First-principles data

crystal; space group; functional; magnetic moment per formula unit [μB]
Mo2AlB; P63/mmc; PBEsol; 0.00
NbN; Fm-3m; r2SCAN; 0.00